DFT results

compound & symmetry & method & result \\
\hline
PbSbO$_{2}$I & Cmcm, #63 & HSE06+D3 & unit cell volume 416.0 Å³; number of formula units Z 4; volume per atom 20.80 Å³ \\
AgGaSnS$_{4}$ & I-4, #82 & r²SCAN & unit cell volume 339.9 Å³; number of atoms in the cell 14 \\